Crystal	Symmetry	Theory	Remark	Result
Ba₂LaInS₅	Cmc2₁	r2SCAN meta-GGA	signs depend on the cell's orientation	NLO coefficient d31 -10.1 pm/V; NLO coefficient d33 2.73 pm/V; NLO coefficient d32 2.26 pm/V
Sr₂(NO₃)(OH)₃	P6̄2m	r2SCAN meta-GGA	signs depend on the cell's orientation	NLO coefficient d11 -0.48 pm/V
KLaGeSe₄	P2₁	r2SCAN meta-GGA	signs depend on the cell's orientation	NLO coefficient d22 20.3 pm/V; NLO coefficient d16 -4.77 pm/V; NLO coefficient d23 -3.98 pm/V; NLO coefficient d14 -0.25 pm/V
AgBi₂SbO₆	R3	r2SCAN meta-GGA	signs depend on the cell's orientation	NLO coefficient d22 -5.39 pm/V; NLO coefficient d31 -5.15 pm/V; NLO coefficient d33 -1.82 pm/V; NLO coefficient d11 0.75 pm/V
KH2PO3S	Cm	r2SCAN meta-GGA	signs depend on the cell's orientation	NLO coefficient d11 -2.60 pm/V; NLO coefficient d32 1.20 pm/V; NLO coefficient d13 0.61 pm/V; NLO coefficient d31 0.61 pm/V; NLO coefficient d33 0.60 pm/V; NLO coefficient d12 0.31 pm/V
Zn₂Sn₂AsP₃	C2	r2SCAN meta-GGA	signs depend on the cell's orientation	NLO coefficient d16 88.9 pm/V; NLO coefficient d23 -76.2 pm/V; NLO coefficient d14 -65.7 pm/V; NLO coefficient d22 9.14 pm/V
Zn2MoO4(SeO3)	P21	r2SCAN meta-GGA	signs depend on the cell's orientation	NLO coefficient d16 -1.10 pm/V; NLO coefficient d23 -0.80 pm/V; NLO coefficient d22 0.30 pm/V; NLO coefficient d14 0.30 pm/V
CoAsS	P213	r2SCAN meta-GGA	signs depend on the cell's orientation	NLO coefficient d14 -11.0 pm/V
YBO2Te	Cmc21	r2SCAN meta-GGA	signs depend on the cell's orientation	NLO coefficient d31 1.71 pm/V; NLO coefficient d32 0.94 pm/V; NLO coefficient d33 -0.87 pm/V